According to PBEsol, Mg3ZnO4 (P4/mmm) has a cell volume V of 75.68 Å³ and a number of formula units Z of 1. According to SevenNet-l3i5 (machine-learned potential), tetragonal NbCoNiAl (P4/nmm) has a unit cell volume of 106.4 Å³ and a number of atoms in the cell of 8. At the PBE level, tetragonal HfSnO$_{4}$ (P$\bar{4}$m2) shows a cell volume (6 atoms) of 70.67 Å³. At the r2SCAN+rVV10 level, monoclinic La$_{6}$As$_{2}$S (C2/m) shows a unit cell volume of 542.7 Å³, a number of formula units Z of 2 and a volume per atom of 30.15 Å³. According to r2SCAN, orthorhombic TiGeSb (Pnma) has a unit cell volume (Z = 4) of 227.8 Å³. According to BEEF-vdW, tetragonal Cu$_{4}$TiTe$_{4}$ (I$\bar{4}$2m) has a unit cell volume of 450.8 Å³ and a number of atoms in the cell of 18. According to PBEsol, orthorhombic W$_{2}$MoS$_{9}$ (Cmmm) has a volume of the conventional unit cell (Z = 2) of 654.2 Å³ and a volume per atom of 27.26 Å³. According to MACE-MPA-0 (machine-learned potential), monoclinic BeSnPSb (Cc) has a cell volume (Z = 4) of 379.5 Å³.